DFT results

[r2SCAN] MgCoIn (space group Pmmm): mean Bader basin volume (Mg) = 7.8 Å³, mean Bader basin volume (Co) = 23.6 Å³, mean Bader basin volume (In) = 26.0 Å³
[r2SCAN] Cr₂Ni₆Ru (space group C2/m): states at the Fermi level per eV per atom of its element (Cr 3d) = 0.80, states at the Fermi level per eV per atom of its element (Ni 3d) = 1.08, states at the Fermi level per eV per atom of its element (Ru 4d) = 0.78
[HSE06] AgZnAsO4 (space group I-4), Si on As's site (remark: further charges may be stable): transition level above valence band (0/-1) = 0.80 eV, transition level below conduction band (0/-1) = 2.01 eV
[isotropic Eliashberg theory in PBEsol] NdZnGa3 (space group I4mm): superconducting temperature by isotropic Eliashberg theory = 0.0 K
[r2SCAN with HSE06 band edges] Li₄WO₅ (space group P1̄), substitutional nitrogen on the oxygen site (N(O)), site 2i at 0.17 0.81 0.57: unpaired electrons (charge +3) = 0.00, unpaired electrons (charge +2) = 1, unpaired electrons (charge +1) = 0.00, unpaired electrons (charge -1) = 0.00
[HSE06] sinoite (Si₂ON₂), nitrogen-on-oxygen antisite defect (N(O)): transition level above valence band (0/-1) = 2.13 eV, transition level below conduction band (0/-1) = 4.46 eV
[r2SCAN] Mg₂NiGa₂ (space group C2/m): mean Bader basin volume (Mg) = 6.8 Å³, mean Bader basin volume (Ni) = 20.3 Å³, mean Bader basin volume (Ga) = 25.7 Å³
[r2SCAN] Ce₃AlC (space group Pm3̄m): site moments (Ce) = 0.68 μB, site moments (Al) = -0.12 μB, site moments (C) = -0.11 μB
[r2SCAN] Ca₂Pd₃As (space group R3̄m): mean Bader charge (Ca) = 1.36 e, mean Bader charge (Pd) = -0.72 e, mean Bader charge (As) = -0.58 e
[r2SCAN] Ti₂PdGe₂ (space group C2/m): electrons per atom (filled shells, Ge 4p) = 3.1, band centre from the Fermi level (filled shells, Ge 4p) = -3.71 eV
[mBEEF] ordered Hf₁.₅Zr₀.₅N (space group Amm2): formation energy = -1.3 eV per atom
[r2SCAN] Cd₂GeSiP₄ (space group I4̄), neutral germanium vacancy (V(Ge)), Ge-rich (remark: ends as P on Ge's site beside a vacancy of P): change of net moment = 0.0 μB